Formula  Space group  System  Functional  Average volume per atom [Å^3/atom]
Nb2MoZn  P4/mmm, tetragonal  [110] axis strained uniaxially by -0.75%  HSE06  16.3